First-principles data

PBEsol, with HSE06's band energies run on tetragonal Bi₂OSe₂ [P4/nmm] finished: acoustic phonons' share of the electrons' resistance, to the nearest 5% = 0.00 %, momentum relaxation time of electrons = 29 fs, electron mobility from full matrix elements, along the best axis = 640 cm²/(V s), size of the Seebeck coefficient with 10¹⁸ electrons per cm³, by that model = 410 μV/K, electrons' density-of-states mass on HSE06's bands = 0.81 mₑ, electron mobility in the basal plane = 640 cm²/(V s)